Simulation summary

Calculations on sodium hydroxide (NaOH) [P21/m] with r2SCAN+rVV10 yield a closest O–H contact distance of 0.96 Å and a closest Na–O contact distance of 2.31 Å.

With HSE06 hybrid DFT, we obtain for CN [Pnnm] a computed largest energy gap near the Fermi level of 5.357 eV and a computed E_gap (HOMO-LUMO) of 5.357 eV.

With r2SCAN meta-GGA, we obtain for Pr6Fe13Bi [I4/mcm] a Pr 5d electron count per atom (filled states) of 2.4, a DOS-weighted average of E − E_F over occupied Pr 5d states of -1.54 eV, a Fe 3d electron count per atom (filled states) of 6.7, a DOS-weighted average of E − E_F over occupied Fe 3d states of -2.54 eV, a Bi 6s electron count per atom (filled states) of 1.6 and a DOS-weighted average of E − E_F over occupied Bi 6s states of -11.13 eV.

With r2SCAN meta-GGA, we obtain for Zr3Ni2RhZn3 [P-62m] a G of 46.3 GPa, a tensile modulus of 126 GPa, a Poisson ratio of 0.36, a volumetric mass density of 8.06 g/cc, a B of 143 GPa and a universal anisotropy index A^U of 0.70.

With band alignment in G0W0 (on r2SCAN's bands), we obtain for the (100) surface of MgInF3 [Pm-3m] (remark: about 0.3 eV less on a face of like energy) a surface ionisation potential of the most stable crystal face from one-shot GW of 6.95 eV and an EA (G0W0, most stable surface) of 1.78 eV.

Calculations on the nickel manganese selenide NiMnSe2 [P4/mmm] with r2SCAN+rVV10 yield a mean Bader charge on nickel atoms of 0.71 e, a mean Bader charge on manganese atoms of 1.17 e and a mean Bader charge on selenium atoms of -0.94 e.

With OFR2, we obtain for ZrAuCd2 [P4/mmm] a heat of formation of -0.21 eV per atom.

Calculations on SrErCuS3 [Cmcm] with r2SCAN shifted to the HSE06 gap (remark: 4f levels left out) yield a computed onset–gap separation (E_onset − E_gap) of 0.72 eV, an energy at which direct absorption first reaches 10 per micrometre of 4.08 eV, a coefficient of direct absorption for 589 nm light of 0.00 per μm and a theoretical maximum power conversion efficiency of a 0.5 μm thick solar cell from direct absorption of 4.7 %.

With r2SCAN+rVV10, we obtain for LiBaAlBi2 [I-4m2] an energy above hull (E_hull) of 0.0 meV/atom, a cohesive energy of 3.22 eV per atom, a volumetric mass density of 6.65 g/cc and a SOC-corrected formation energy of -0.657 eV per atom.

Calculations on cesium hexafluoroiodate(V) (CsIF6) [R-3] with DFT (PBEsol) yield a lowest optical phonon frequency at Γ (imaginary shown as negative) of 31.90 1/cm, a mean high-frequency relative permittivity of 2.351, a zero-frequency electronic refractive index (directional average) of 1.533 and a birefringence (n_e − n_o) of 0.022.

With DFT (PBEsol), we obtain for the titanium zinc antimonide Ti6ZnSb [P-6m2] a total magnetic moment per atom of 0.00 μB per atom.

Calculations on the barium ytterbium manganese selenide BaYbMnSe3 [Cmcm] with r2SCAN+rVV10 yield a maximum spin moment within an atomic sphere of 4.06 μB.

With r2SCAN meta-GGA, we obtain for Pd3AgZn4 intermetallic [Pmmm] a mean Bader charge on palladium atoms of -0.50 e, a mean Bader charge on silver atoms of -0.24 e and a mean Bader charge on zinc atoms of 0.44 e.

With DFT (PBEsol), we obtain for the (101) facet of Ag4Cu intermetallic [P4/mmm] (film 8.4 angstroms in thickness) an electronic DOS in a window of about ±0.2 eV centered on the Fermi energy of 0.337 states/eV per atom.

With DFT-LDA, we obtain for Re3Ga intermetallic [Fm-3m] a lowest optical phonon frequency at Γ (imaginary shown as negative) of 70.56 1/cm.

Calculations on the junction between InxAl1−xAs (x = 0.3125) and InAs1−xPx (x = 0.625), pseudomorphic on In0.5625Al0.4375As(001) with HSE06 + SOC yield a conduction-band edge of InAs0.375P0.625 above that of In0.3125Al0.6875As of -0.664 eV, a valence-band edge of In0.3125Al0.6875As above that of InAs0.375P0.625 of -0.0569 eV, a computed band gap of In0.3125Al0.6875As of 1.67 eV and a computed band gap of InAs0.375P0.625 of 0.953 eV.

Calculations on triplite-type Co2(PO4)F with r2SCAN+U yield a bulk elastic modulus of 132 GPa.

With r2SCAN meta-GGA, we obtain for the yttrium nickel platinum germanide Y2Ni3PtGe4 [P-4m2] a computed E_g^SOC of 0.00 eV.

Calculations on BiCO3 [R-3m] with r2SCAN+rVV10 shifted to the HSE06 gap yield a refractive index for 589 nm light polarised normal to the c axis of 2.37 and a refractive index along the c axis at 589 nm of 2.81.

With r2SCAN meta-GGA, we obtain for Th6Mn23-type Lu6Fe23 a Lu 5d electron count per atom (filled states) of 2.4, a DOS-weighted average of E − E_F over occupied Lu 5d states of -2.03 eV, a Lu 4f electron count per atom (filled states) of 14, a DOS-weighted average of E − E_F over occupied Lu 4f states of -4.17 eV, a Fe 3d electron count per atom (filled states) of 6.7 and a DOS-weighted average of E − E_F over occupied Fe 3d states of -2.39 eV.

Calculations on a P-for-Al substitution (P_Al) in 2H-aluminum nitride (at the chemical potential limit most favorable to the defect) with r2SCAN with HSE06 band edges yield a defect formation energy ΔH_D,q (q = -4, E_F = E_V) of 24.64 eV.

With HSE06@PBE, we obtain for GeSiO4 [P-421m] a computed minimum direct band gap of 4.958 eV.

With r2SCAN meta-GGA, we obtain for the lead zirconium sulfide PbZrS3 [Pnma] an RMS atomic displacement (S, a axis, 298 K) of 0.129 Å, a b-axis RMS displacement of S at 298 K of 0.096 Å and an rms displacement of S along c at 298 K of 0.105 Å.

With r2SCAN meta-GGA, we obtain for TaMoPt2 intermetallic [I4/mmm] a J_s of 0.075 T and a spin polarization ratio at the Fermi level of 18 %.

With r2SCAN meta-GGA, we obtain for MgIn2Ga6 intermetallic [P6/mmm] an absorptive part of the interband relative permittivity at 0.5 eV of 98, an absorptive part of the interband relative permittivity at 0.75 eV of 70, an absorptive part of the interband relative permittivity at 1 eV of 47, an absorptive part of the interband relative permittivity at 1.25 eV of 38, an absorptive part of the interband relative permittivity at 1.5 eV of 37 and an absorptive part of the interband relative permittivity at 2 eV of 37.

With r2SCAN meta-GGA, we obtain for NaGaSiO4 [P63] an elastic stiffness C11 of 118 GPa, an elastic stiffness C12 of 46.4 GPa, an elastic stiffness C13 of 19.4 GPa, an elastic stiffness C33 of 90.3 GPa and an elastic stiffness C44 of 30.8 GPa.

With r2SCAN+rVV10, we obtain for KAu8Ga14 intermetallic [I4/mmm] a transport spin polarization (negative if minority spins dominate) of 0.00 %, an rms Fermi velocity of 8.34 10⁵ m/s, a smallest unscreened plasma frequency for any polarisation direction of 3.50 eV, a ρ_0λ of 14.6 10⁻¹⁶ Ω m², a ρλ along the best axis of 11.3 10⁻¹⁶ Ω m² and a ρλ along the worst axis of 35.2 10⁻¹⁶ Ω m².

With r2SCAN meta-GGA, we obtain for bismuth metaphosphate (BiP3O9) [C2221] an electronic contribution to the dielectric constant of 3.00, an ionic dielectric constant of 10.2, a n of 1.73, an optical anisotropy Δn of 0.034, a normal-incidence reflectance below the band gap of 0.072 and an electronic polarizability volume of 16.6 Å³ per formula unit.

With r2SCAN+U, we obtain for the strontium manganese tin oxide Sr2MnSn2O8 [C2/m] an isochoric specific heat capacity (298 K) of 0.420 kJ/(kg K).

Calculations on Ca2Rh3Al intermetallic [R-3m] with r2SCAN meta-GGA yield a heat of formation of -0.65 eV per atom.

Calculations on the vanadium nickel silicide VNi2Si2 [I4/mmm] with DFT (PBEsol) yield a lowest optical phonon frequency at Γ (imaginary shown as negative) of 158.5 1/cm.

Calculations on the (107) facet of barium strontium oxide Ba3Sr4O7 [Immm] with band alignment in G0W0 (on r2SCAN's bands) yield a surface ionisation potential of the most stable crystal face from one-shot GW of 4.66 eV and an E_vac − E_CBM (G_0W_0) of 0.18 eV.